Cd5Se4Te in Cm, monoclinic, Bi_Cd center (next to 4 Se), 1 in 15 by PBEsol -> energy of substitution 1.89 eV
Ba2NdGaO5 in P2_1, monoclinic by HSE06 (remark: 4f levels left out) -> computed direct band gap 5.01 eV
Ta3Mn8Al5 in Pm-3m, cubic by r2SCAN -> volume per atom 14.5 A^3/atom
CoGeTe in P2_1/c, monoclinic by r2SCAN -> shear modulus G 83 GPa, tensile modulus 199 GPa
ZrSiTe in P4/nmm, sheet, 2 layers by r²SCAN+rVV10 -> cleavage energy 0.43 J/m²
CdZnTe2 in R3m, rhombohedral, (11-20) facet, 9.0 Å film by PBE0@PBE -> computed E_gap 2.93 eV
cubic CsK2Sb by HSEsol -> computed direct band gap 1.71 eV, density ρ 3.56 g/cm³, energy above the convex hull of competing phases -6 meV atom⁻¹; vs expt.: band gap = 1.0 eV
rock-salt NbC in Fm-3m, at 5 GPa by PET-OMAD-S (machine-learned potential) -> polycrystalline longitudinal elastic wave velocity vl 7.731 km/s, transverse acoustic velocity vT in polycrystalline form 4.216 km/s, elastic-constant Debye temperature TD 632.9 K; vs expt.: NbC (NaCl type, Fm-3m) at ambient pressure: Debye temperature = 761 K (calorimetric)